Calculated properties

According to HSE06, La₂Pt₂O₇ (Fd3̄m) has a magnetic moment per formula unit of 0.00 μB. According to r²SCAN+rVV10, Nb₁₄C₆NTe₇Se₇ (P3) has a magnetic moment per formula unit of 0.00 μB. According to PBE, Ag6MnO4 (P63mc) (remark: another spin order may be lower) has a magnetic moment per formula unit of 1.87 μB. According to r2SCAN, Zr₄O₅N₂ (C2/c) has a magnetic moment per formula unit of 0.00 μB.